First-principles data

crystal, space group, system, theory, remark, result
AlInO3, P63/mmc, Al_{i} defect, r²SCAN with HSE06 band edges, further charges may be stable, (+3/+2) defect level above the top of the valence band 2.67 eV; (+3/+2) defect level below the bottom of the conduction band 1.39 eV; (+2/+1) defect level above the top of the valence band 3.04 eV; (+2/+1) defect level below the bottom of the conduction band 1.01 eV; (+1/0) defect level above the top of the valence band 4.01 eV; (+1/0) defect level below the bottom of the conduction band 0.04 eV
NbNiB, Cmcm, "(001) surface, ending in NbNiB over NbNiB", r²SCAN, -, mean tensile surface stress (τ11 + τ22)/2 2.7 N/m